Calculated properties

compound  space group  theory  result
MgZr₃C  Pm3̄m  GGA-PBEsol  volume of the unit cell (5 atoms) 94.60 Å³
ScInN  R3̄m  SevenNet-0 (machine-learned potential)  volume of the unit cell (hexagonal axes) 366.7 Å³; number of atoms in the cell 18
ordered Cd₀.₅Zn₀.₅Te  P3m1  PBE+D3  volume of the unit cell 127.9 Å³; number of atoms in the cell 4; volume per atom 31.99 Å³
ZnGa2TiN4  I-42m  HSE  volume of the unit cell (Z = 2) 186.7 Å³
Co₃Cu₂  R3̄m  GGA-PBEsol  volume of the unit cell (hexagonal axes) 161.7 Å³; number of formula units Z 3
In₂SbBi  P4mm  optB88-vdW  volume of the unit cell (4 atoms) 125.4 Å³
Ag₄Zn₂SnSiO₈  P1  GGA-PBEsol  volume of the unit cell 218.3 Å³; number of atoms in the cell 16
La₁₂Sc₈Al₁₁BO₄₈  I4̄  HSE  volume of the unit cell 2029 Å³; number of formula units Z 2; volume per atom 12.68 Å³
CaZr₂Ag₂  I4/mmm  PET-OMAD-S (machine-learned potential)  volume of the unit cell 231.8 Å³; number of formula units Z 2
CaI₂  Pnnm  GGA-PBE  volume of the unit cell 255.8 Å³; number of atoms in the cell 6
Mo₄Ir  I4/m  HSE  volume of the unit cell 151.6 Å³; number of formula units Z 2
Ca₂MgMoO₆  R3  r²SCAN  volume of the unit cell (hexagonal axes, 30 atoms) 348.3 Å³
stannite Cu₂CdGeSe₄  I4̄2m  r²SCAN  volume of the unit cell 369.3 Å³; number of atoms in the cell 16
Zr2Al3C4  P63/mmc  r²SCAN  volume of the unit cell 215.8 Å³; number of atoms in the cell 18; volume per atom 11.99 Å³
Sc₄GaAl₃N₈  R3m  HSE  volume of the unit cell (hexagonal axes) 475.1 Å³; number of atoms in the cell 48
LaOF  P4̄3m  r²SCAN  volume of the unit cell 192.4 Å³; number of atoms in the cell 12; volume per atom 16.03 Å³